Calculated properties

Q: What does r²SCAN+U give for SrCaCrNbO₆ [Pc]?
A: The bulk modulus is 179 GPa.

Task: estimate the r²SCAN+rVV10 result for C₁₆H₁₁ClN₂OS₂ [P1̄].
Answer: E above hull 301 meV per atom, energy of cohesion 5.12 eV/atom and crystallographic density D_x 1.55 g/cm³

Task: estimate the r²SCAN+U+rVV10 result for Cs₃KMn₂Cl₈ [P3̄m1].
Answer: zz component of the K electric-field-gradient tensor in its principal axis system -1.63 ×10²¹ V/m², η of the EFG at K 0.00, K quadrupolar coupling magnitude 2.38 MHz, max. NQR freq. (K) 1.19 MHz, zz component of the Mn electric-field-gradient tensor in its principal axis system -3.58 ×10²¹ V/m² and η of the EFG at Mn 0.00

Q: What does HSE06 give for perovskite lanthanum indate?
A: The computed direct band gap is 4.31 eV.

Task: estimate the r²SCAN result for ErNi₄P₂ [P4₂/mnm].
Answer: average Bader charge of Er 1.66 e, average Bader charge of Ni -0.01 e and average Bader charge of P -0.82 e

Task: estimate the r²SCAN result for NaI₃O₈ [P4̄].
Answer: largest linear electro-optic coefficient 18.6 pm/V, largest EO figure of merit n³r 129 pm/V and maximum electro-optic figure of merit n³r/ε (ε along the field) 8.46 pm/V

Q: What does r²SCAN give for Sc2MgZn3 [P-3m1] (remark: metallic, and in good metals electrons carry most of the heat)?
A: The electronic thermal conductivity from the Wiedemann–Franz law at 300 K is 23 W/mK, the Pugh's ratio B/G is 1.61, the longitudinal acoustic velocity is 5.36 km/s, the sound velocity v_T (shear mode) is 3.12 km/s, the mean acoustic wave velocity is 3.46 km/s, the Debye temperature (Θ_D) is 394 K and the minimum lattice thermal conductivity is 0.94 W/mK.

Q: What does PET-OMAD-S (machine-learned potential) give for calcium magnesium nitride [P3̄m1]?
A: The cell volume per atom is 13 Å³/atom.

Task: estimate the r²SCAN+rVV10 result for ZnIn₂Te₂Se₂ [C2] (at 300 K).
Answer: 50% thermal conductivity accumulation frequency at 100 nm grain size 38 cm-1 and 90% thermal conductivity accumulation frequency at 100 nm grain size 69 cm-1

Q: What does SOGGA11 give for RuGa [P4/mmm] (under -1.5% of biaxial strain in the (001) plane)?
A: The density of states within about 0.4 eV of the Fermi energy is 0.799 states/eV per atom.

Q: What does r²SCAN+rVV10 with HSE06 band edges give for bromine at the tellurium position in InSiTe₃ [P3̄1m] (remark: further charges may be stable)?
A: The donor level (0/+) above E_v is 0.94 eV and the donor level (0/+) below E_c is 0.02 eV.

Q: What does r²SCAN give for SrNiSn3 [I4mm]?
A: The root-mean-square displacement of Sr along one axis at 298 K is 0.115 angstrom, the root-mean-square displacement of Ni along one axis at 298 K is 0.096 angstrom and the root-mean-square displacement of Sn along one axis at 298 K is 0.099 angstrom.

Task: estimate the r²SCAN result for Ir₂RhCu [I4̄m2].
Answer: cell volume per atom 13 Å³/atom

Q: What does r²SCAN give for the (10-10) surface of Ru3Ir [P63/mmc]?
A: The WF is 4.9 eV.

Task: estimate the r²SCAN+rVV10 result for Ba5In2Sb6 [Pbam].
Answer: elastic constant C44 21.8 GPa, elastic constant C55 21.9 GPa and elastic constant C66 22.8 GPa

Q: What does r²SCAN give for Zr₄AgZn₅ [P4/mmm]?
A: The real part of the dielectric constant at a wavelength of 633 nm is 2.9 and the optical dielectric constant (imaginary part, 633 nm) is 22.